First-principles data

Crystal & Symmetry & Functional & Result \\
\hline
ZnCdGa4O8 & C2/m & HISS & unit cell volume (28 atoms) 297.3 Å³ \\
sphalerite-type CdTe & - & rSCAN & unit cell volume (Z = 4) 282.4 Å³ \\
SrAg2Al3 & P6/mmm & r²SCAN & unit cell volume (Z = 1) 121.1 Å³ \\
Co3Ni3Cu2 & Pmn21 & EAM (force field) & unit cell volume (Z = 2) 180.1 Å³; volume per atom 11.25 Å³ \\
LuTaP2 & P63/mmc & SevenNet-0 (machine-learned potential) & unit cell volume 138.6 Å³; number of formula units Z 2; volume per atom 17.33 Å³ \\
BaCaGeS4 & P21/m & r²SCAN & unit cell volume 359.5 Å³; number of atoms in the cell 14 \\
KFeS2 & C2/c & r²SCAN & unit cell volume (16 atoms) 400.2 Å³; volume per atom 25.01 Å³ \\
HfTiSi2S8 & I-4m2 & PET-MAD-S 1.6 (machine-learned potential) & unit cell volume (24 atoms) 487.4 Å³; volume per atom 20.31 Å³ \\